{"formula": "Rb3CrNp3Se8", "sg": "R-3m", "xc": "r2SCAN+rVV10", "spin polarisation of current [%]": 100}
{"formula": "CaTi4S8", "sg": "C2/m", "xc": "r²SCAN", "spin polarisation of current [%]": 2}